Computed values

When K₄ZnP₂ (R3̄m) is calculated with PBEsol, the unit cell volume (hexagonal axes) is 698.1 Å³ and the number of formula units Z is 3. We ran r²SCAN on KGd₂CuS₄ (Cmcm) and found that its cell volume is 745.6 Å³ and its number of formula units Z is 4. We ran PET-OMat-S (machine-learned potential) on Zn2SeTe (R3m) and found that its volume of the conventional unit cell (hexagonal axes, 12 atoms) is 319.1 Å³. When MgInIBrCl (Pmmm) is calculated with TPSSh, the unit-cell volume (Z = 1) is 152.5 Å³ and the volume per atom is 30.50 Å³. When Lu₃Si₂N₃O₄ (I4̄m2) is calculated with HSE06, the unit-cell volume (Z = 2) is 242.7 Å³. When Mg3SeTe2 (Immm) is calculated with revPBE, the unit cell volume (12 atoms) is 309.3 Å³. We ran r²SCAN on ordered Mg₀.₇₅Hg₀.₂₅S (P4̄3m) and found that its volume of the conventional unit cell is 187.5 Å³ and its number of atoms in the cell is 8. When PtNi₅ (C2/m) is calculated with EAM (force field), the unit cell volume is 134.4 Å³ and the number of formula units Z is 2. When Na5AuBr2Cl2 (C2/m) is calculated with PBEsol, the unit cell volume is 488.4 Å³ and the number of atoms in the cell is 20. When LiSbP₂Se₆ (P2₁) is calculated with r²SCAN+rVV10, the unit cell volume (Z = 2) is 487.8 Å³ and the volume per atom is 24.39 Å³. When MnFe₂Co₃ (P4/mmm) is calculated with r²SCAN, the unit-cell volume is 69.06 Å³, the number of formula units Z is 1 and the volume per atom is 11.51 Å³. We ran HSE06 on WHfO4 (Imm2) and found that its conventional cell volume (Z = 2) is 235.3 Å³ and its volume per atom is 19.61 Å³.